DFT results

Crystal & Functional & Remark & Computed electronic gap counting tail states [eV] \\
\hline
a-Si20.9Y8.2Ta2.7Ti2.4O65.8 & HSE06 & a learned potential made the glass & 4.681 \\
SiMgYON glass (32.3 at.% Si, 3.8 at.% Mg, 1.9 at.% Y, 43.4 at.% O and 18.6 at.% N) & r²SCAN & a learned potential made the glass & 3.744 \\